Simulation summary

Compound, Symmetry, Theory, Remark, ΔEf [eV atom⁻¹]
Ti2CuIn, I4/mmm, DFT-r2SCAN, -, -0.19
Zr3Pd2Cu, Cmmm, DFT-PBEsol, -, -0.44
ThTe2At2, C2/m, r2SCAN+rVV10, -, -1.01
InAu2Sb, R-3m, WC, -, -0.08
MgPt2Ru2IrO12, Cmmm, DFT-r2SCAN, -, -1.11
CsGeBiCl6, P312, mBEEF, -, -1.32
Sr2Zn(SeO3)3, P-1, DFT-r2SCAN, -, -1.77
Hf2TiGa2, P4/mbm, DFT-r2SCAN, -, -0.54
Hf3ZrTi2N6, P-6m2, DFT-r2SCAN, -, -1.82
PtAu2MoO6, Pbcm, DFT-r2SCAN, -, -0.96
Ba8HfTi7O24, I4mm, DFT-r2SCAN, -, -3.43
LiAgPbSnS2Se2, P1, DFT-PBEsol, -, -0.52
Y4CuAg2Al, R-3m, DFT-r2SCAN, -, -0.32
La2YAlO6, I4/m, N12, doubtful: it includes the strain energy of another functional's geometry, -3.30
LaNi5Sn, P63/mmc, DFT-r2SCAN, -, -0.28
Nb4Co3Ir5, P2/m, DFT-PBEsol, -, -0.29